First-principles data

Bi2Mn(TeO6)(SeO4)2 (P-31c), (0001) surface; r²SCAN+rVV10; surface electron affinity χ from a semilocal functional: 7.38 eV
Te3SeO8(0 0 1) slab (P-1, no. 2); r²SCAN+rVV10; surface electron affinity χ from a semilocal functional: 2.97 eV; surface ionization potential (semilocal DFT): 6.24 eV
AlSb (aluminum antimonide) (F-43m, no. 216), (1 1 0)-oriented surface; r²SCAN+rVV10; surface electron affinity χ from a semilocal functional: 3.62 eV; surface ionization potential (semilocal DFT): 5.06 eV; vs measured: surface electron affinity = 3.65 eV (single crystal, (110) face, photoelectric threshold minus gap), surface ionisation energy = 5.22 eV (single crystal, (110) face, 2e+17 carriers per cm³, 300 K, p-type, photoemission threshold)
pseudowollastonite-type strontium metasilicate(1 0 -1) slab; r²SCAN+rVV10; surface electron affinity χ from a semilocal functional: 2.00 eV; surface ionization potential (semilocal DFT): 7.25 eV